Computed values

Q: What does r2SCAN+rVV10 give for 76.5SiO2–19.1Al2O3–4.3B2O3 glass (mol%) (remark: a learned potential made the glass; this method failed its lab check; its conductivities tend to be low)?
A: The Allen–Feldman κ at 100 K is 0.426 W/mK, the Allen–Feldman κ at 150 K is 0.597 W/mK, the Allen–Feldman κ at 200 K is 0.717 W/mK, the Allen–Feldman κ at 250 K is 0.806 W/mK, the Allen–Feldman κ at 400 K is 0.963 W/mK and the Allen–Feldman κ at 500 K is 1.02 W/mK.

Task: estimate the r2SCAN+rVV10 result for 68GeO2–32TiO2 glass (mol%) (remark: a learned potential made the glass; this method failed its lab check; its conductivities tend to be low).
Answer: Allen–Feldman κ at 600 K 0.834 W/mK

Task: estimate the r2SCAN+rVV10 result for amorphous Nb51Ti49 oxide (remark: a learned potential made the glass; this method failed its lab check; its conductivities tend to be low).
Answer: Allen–Feldman κ at 600 K 1.14 W/mK

Q: What does r2SCAN+rVV10 give for Sb22As19Se59 glass (remark: a learned potential made the glass; this method failed its lab check; its conductivities tend to be low)?
A: The Allen–Feldman κ at 600 K is 0.162 W/mK.

Task: estimate the r2SCAN+rVV10 result for 44.9Al2O3–34.8ZrO2–20.3MgO glass (mol%) (remark: a learned potential made the glass; this method failed its lab check; its conductivities tend to be low).
Answer: Allen–Feldman κ at 100 K 0.507 W/mK, Allen–Feldman κ at 150 K 0.776 W/mK, Allen–Feldman κ at 200 K 0.979 W/mK, Allen–Feldman κ at 250 K 1.13 W/mK, Allen–Feldman κ at 400 K 1.37 W/mK and Allen–Feldman κ at 500 K 1.45 W/mK

Task: estimate the r2SCAN+rVV10 result for 61.1HfO2–21.5Y2O3–17.4Al2O3 glass (mol%) (remark: a learned potential made the glass; this method failed its lab check; its conductivities tend to be low).
Answer: Allen–Feldman κ at 100 K 0.403 W/mK, Allen–Feldman κ at 150 K 0.566 W/mK, Allen–Feldman κ at 200 K 0.689 W/mK, Allen–Feldman κ at 250 K 0.778 W/mK, Allen–Feldman κ at 400 K 0.922 W/mK and Allen–Feldman κ at 500 K 0.967 W/mK